compound  symmetry  case  theory  electronic heat capacity coefficient γ [mJ/(mol K²)]
CoNi3  R-3m  -  PBEsol+DMFT  70.88
CaRuAsF  P4/nmm  (100) surface, 12.1 Å film  PBEsol+DMFT  4.192
YScPd<sub>2</sub> intermetallic  Fm-3m, no. 225  -  PBEsol+DMFT  5.944
TiPtSSe<sub>3</sub>  P3m1, no. 156  -  PBEsol+DMFT  1.710
L12 Ni<sub>3</sub>Ge  -  -  PBEsol+DMFT  7.876
Ti2V3Si4  P21/c  (100) surface, 12.1 Å film  PBEsol+DMFT  15.993
VSeCl  C2/m, no. 12  in the VSCl lattice  PBEsol+DMFT  13.641
MgRh2Al  Fm-3m  -  PBEsol+DMFT  2.904
titanium boride (TiB<sub>4</sub>)  Immm, no. 71  -  PBEsol+DMFT  3.065
tantalum molybdenum oxide (Ta<sub>3</sub>MoO<sub>6</sub>)  R3, no. 146  in the V<sub>3</sub>MoO<sub>6</sub> lattice  PBEsol+DMFT  11.72
zirconium ruthenium cobalt phosphide (ZrRuCoP<sub>2</sub>)  I-4m2, no. 119  -  PBEsol+DMFT  5.760
HfPdNiAl intermetallic  P-6m2, no. 187  -  PBEsol+DMFT  6.872
barium cobalt germanide (Ba<sub>2</sub>CoGe)  R3m, no. 160  -  PBEsol+DMFT  14.848
yttrium nickel palladium arsenide (Y<sub>2</sub>NiPdAs<sub>2</sub>)  Pmc2<sub>1</sub>, no. 26  -0.8% uniaxial deformation along [010]  PBEsol+DMFT  4.458
magnesium nickel phosphide (MgNi<sub>2</sub>P<sub>2</sub>)  I4/mmm, no. 139  (100)-oriented surface, film 5.7 angstroms in thickness  PBEsol+DMFT  4.320
La<sub>2</sub>Ru<sub>2</sub>GeSi  P4mm, no. 99  pressure: 8 GPa  PBEsol+DMFT  10.326